Simulation summary

With r2SCAN, we obtain for Zr₂MnIr in P4/mmm a calculated energy gap including spin-orbit interaction of 0.00 eV.
Calculations on Hg₂In₂Cl₃ in P-1 with r2SCAN+rVV10 yield a calculated energy gap including spin-orbit interaction of 0.00 eV.
Calculations on LaRhIr₂B in P4/mmm with r2SCAN yield a calculated energy gap including spin-orbit interaction of 0.00 eV.
Calculations on Na5Ca2Al(PO4)4 in Cc with HSE06 yield a calculated energy gap including spin-orbit interaction of 6.62 eV.
With HSE06, we obtain for Ba₂Pd₆AuP in C2/m a calculated energy gap including spin-orbit interaction of 0.00 eV.
With r2SCAN, we obtain for ThPt₂Si₂ in P4/nmm a calculated energy gap including spin-orbit interaction of 0.00 eV.
With r2SCAN, we obtain for Y₂Cu₂Au in C2/m a calculated energy gap including spin-orbit interaction of 0.00 eV.
With r2SCAN, we obtain for MnNi₅Pt₂ in Pbam a calculated energy gap including spin-orbit interaction of 0.00 eV.